Simulation summary

Tb$_{4}$MgAs$_{4}$Te (space group I$\bar{4}$), temperature: 300 / Boltzmann equation in PET-OMat, on a structure that the potential relaxed and DFT didn't / mean width of the phonons, as a share of their frequency, at 300 K by the Boltzmann equation in a learned potential: 1.04 % / share of the lattice thermal conductivity that is tunnelling between modes at 300 K by the Boltzmann equation in a learned potential: 8.82 % / share of the heat-carrying phonons' scattering that is by four-phonon collisions at 300 K by the Boltzmann equation in a learned potential: 5.0 % / free path beyond which half of the heat is carried at 300 K by the Boltzmann equation in a learned potential: 75.4 nm